Computed values

alpha-WSnO₄, temperature: 900, bands: hse06, carriers: electrons, doping: 19 by strained cells' levels (r2SCAN, without spin-orbit coupling) => deformation potential constant E1 for electrons 4.2 eV
galenobismutite (Bi₂PbS₄) by strained cells' levels (r2SCAN, without spin-orbit coupling) => deformation potential constant E1 for electrons 1.9 eV
GaCuSeS [Cc, No. 9], temperature: 300, bands: hse06, carriers: electrons, doping: 19 by strained cells' levels (r2SCAN, without spin-orbit coupling) => deformation potential constant E1 for electrons 6.8 eV